PtBiS (space group P213) was studied in PET-MAD-S 1.6 (machine-learned potential), where its unit cell volume equals 257.4 Å³ and its number of formula units Z equals 4.
Within GFN1-xTB (tight binding), rocksalt vanadium nitride (space group Fm-3m, cubic) is found to have a conventional cell volume of 66.20 Å³, a number of atoms in the cell of 8 and a volume per atom of 8.274 Å³.
Within DFT-r2SCAN, β-diniobium nitride (space group P-31m, trigonal) is found to have a conventional cell volume of 121.2 Å³, a number of atoms in the cell of 9 and a volume per atom of 13.47 Å³.
Within DFT-r2SCAN, CsCl-type ZnYb is found to have a unit-cell volume (2 atoms) of 44.66 Å³.